Simulation summary

Q: What does HSE06 give for the (110) surface of NbCu₂Zn₃ (P4/mmm) (film 8.0 angstroms in thickness)?
A: The calculated VBM–CBM gap is 0.00 eV.

Q: What does r2SCAN+rVV10 give for Ru(0001) on MoC(10−11) (tungsten carbide structure)?
A: The work of separation is 4.61 J/m^2, the work of adhesion (lesser of the work of separation and twice the metal surface energy) is 4.61 J/m^2, the contact angle (CA) is 65.0 deg and the vertical distance across the interface is 2.08 Å.

Task: estimate the HISS result for a Ge-on-Al substitution in Ag₅Al (Pmmn) (1 out of 4).
Answer: average DOS within approximately ±0.4 eV of the Fermi level 0.240 states/eV per atom

Q: What does r2SCAN give for tetragonal Ta (P4₂/mnm)?
A: The formation enthalpy is -0.01 eV atom⁻¹.

Task: estimate the LDA result for the (100) surface of AgCuSb (I4/mmm) (film 8.3 angstroms in thickness).
Answer: average DOS within approximately ±0.2 eV of the Fermi level 0.401 states/eV per atom

Task: estimate the r2SCAN result for La₃PtAg (C2/m).
Answer: lanthanum 5d density of states at the Fermi energy per eV per lanthanum atom 0.91, lanthanum 4f density of states at the Fermi energy per eV per lanthanum atom 0.093, platinum 5d density of states at the Fermi energy per eV per platinum atom 0.12 and silver 4d density of states at the Fermi energy per eV per silver atom 0.035

Q: What does rev-vdW-DF2 give for B₄P₂AsSb (P4̄m2)?
A: The volume per atom is 13.8 Å3/atom.

Q: What does r2SCAN+rVV10 give for VH₂(110) on InAs(110) (remark: this method failed a lab check: work of separation)?
A: The work of separation is 1.19 J/m^2.

Task: estimate the HSE06+SOC result for ordered Bi₂Te₂.₅Se₀.₅ (C2/m).
Answer: σ/τ (undoped, 300 K) 24 ×10¹⁸ per Ω m s, σ/τ (undoped, 600 K) 28 ×10¹⁸ per Ω m s and σ/τ (undoped, 900 K) 33 ×10¹⁸ per Ω m s

Q: What does r2SCAN+rVV10 give for Sr6Si2NH (P21/c)?
A: The calculated VBM–CBM gap is 1.02 eV.

Task: estimate the r2SCAN result for open-framework Si (Si24).
Answer: energy above the hull (EAH) 48 meV/atom, cohesive energy 4.62 eV atom⁻¹ and mass density 2.25 g/cc
As measured, Si (Cmcm) has a density of 2.163 g/cm³ (Si24). As measured, Si (diamond, Fd-3m) has a cohesive energy of 456 kJ/mol.

Task: estimate the r2SCAN result for CeAuIn (P6̄2m) (remark: metallic, and in good metals electrons carry most of the heat).
Answer: K/μ 2.27, compressional wave velocity 3.51 km/s, sound velocity vT (shear mode) 1.85 km/s, Debye sound velocity vD 2.07 km/s, Debye temperature 211 K and minimum lattice thermal conductivity κ_min 0.47 W/m·K

Task: estimate the r2SCAN+rVV10 result for TlSO₂Br (Pmmn).
Answer: distance between the nearest sulfur and oxygen atoms 1.46 Å, distance between the nearest sulfur and bromine atoms 2.93 Å and distance between the nearest thallium and oxygen atoms 3.05 Å

Q: What does r2SCAN+rVV10 with HSE06 band edges give for a F-on-O substitution in CsAgO (I4/mmm)?
A: The (+1/0) thermodynamic transition level above the valence band edge is 1.81 eV, the donor ionization energy (+1/0) is 0.93 eV, the acceptor ionization energy (0/−1) is 1.99 eV and the (0/−1) thermodynamic transition level below the conduction band edge is 0.76 eV.

Q: What does r2SCAN+rVV10 give for Tl(0001) on Rb₂Te(111) (remark: this method failed a lab check: work of separation)?
A: The work of separation is 0.325 J/m^2.

Task: estimate the r2SCAN result for HfCu4Al (F-43m).
Answer: shear modulus μ 57.7 GPa, elastic modulus 154 GPa, negative ratio of transverse to axial strain 0.33, mass density 9.37 g/cc, bulk modulus −V(∂P/∂V) 155 GPa and elastic anisotropy (universal index) 0.96